Computed values

SrAgNiF₆ (strontium silver nickel fluoride) [P2₁/c, no. 14] by r2SCAN+U => centroid of the Ag-projected phonon DOS 134 cm-1, centroid of the Sr-projected phonon DOS 136 cm-1, centroid of the Ni-projected phonon DOS 237 cm-1, centroid of the F-projected phonon DOS 265 cm-1
Ti2O(PO4)2 [P-1] by r2SCAN => centroid of the Ti-projected phonon DOS 348 cm-1, centroid of the P-projected phonon DOS 636 cm-1, centroid of the O-projected phonon DOS 500 cm-1
Pt₂SnO₆ (platinum tin oxide) [C2/m, no. 12] by r2SCAN+rVV10 => centroid of the Pt-projected phonon DOS 204 cm-1, centroid of the Sn-projected phonon DOS 196 cm-1, centroid of the O-projected phonon DOS 514 cm-1
AgNi₂CoF₈ (silver nickel cobalt fluoride) [Cmmm, no. 65] by r2SCAN+U => average phonon wavenumber 257 cm-1, θD (from mean phonon frequency) 492 K, widest gap in the phonon density of states 0 cm-1, energy of zero-point lattice vibrations 47.7 meV/atom, specific heat capacity at constant volume cV (T = 298 K) 0.593 J g⁻¹ K⁻¹